{"compound": "SrNiPb3", "space_group": "I4mm", "method": "PET-OMat-S (machine-learned potential)", "volume of the conventional unit cell [Å³]": 280.9, "number of formula units Z": 2}
{"compound": "Lu2RuB6", "space_group": "Pbam", "method": "r2SCAN", "cell volume V [Å³]": 365.0, "number of formula units Z": 4, "volume per atom [Å³]": 10.14}
{"compound": "KAgO", "space_group": "I4/mmm", "method": "PBE", "cell volume V (24 atoms) [Å³]": 555.1}
{"compound": "stillwellite-type barium borophosphate", "method": "LDA", "cell volume (Z = 3) [Å³]": 295.1, "volume per atom [Å³]": 12.29}
{"compound": "Sr2HfZrO6", "space_group": "I4/m", "method": "r2SCAN", "cell volume V [Å³]": 275.9, "number of atoms in the cell": 20}
{"compound": "H-phase Ti2CS", "method": "r2SCAN", "unit cell volume (8 atoms) [Å³]": 99.68}
{"compound": "Ba2LaRuO6", "space_group": "P-1", "method": "PET-OMat-S (machine-learned potential)", "cell volume V (Z = 1) [Å³]": 160.5}
{"compound": "ZrTi2NbB8", "space_group": "Cmmm", "method": "PBEsol", "unit-cell volume [Å³]": 216.0, "number of atoms in the cell": 24}
{"compound": "pyrochlore cadmium pyrotantalate", "method": "r2SCAN", "cell volume [Å³]": 1122, "number of formula units Z": 8, "volume per atom [Å³]": 12.75}
{"compound": "skutterudite LaRu4P12", "method": "r2SCAN", "conventional cell volume (34 atoms) [Å³]": 528.4, "volume per atom [Å³]": 15.54}
{"compound": "BaMgYTaO6", "space_group": "F-43m", "method": "HSE06", "unit cell volume (Z = 4) [Å³]": 505.2}
{"compound": "Sn3Se2I2", "space_group": "C2/m", "method": "r2SCAN+rVV10", "volume of the conventional unit cell [Å³]": 478.2, "number of atoms in the cell": 14, "volume per atom [Å³]": 34.16}